DFT results

BaLaCuRuO6 (I-4) by r²SCAN+U => cell volume V 254.0 Å³, number of atoms in the cell 20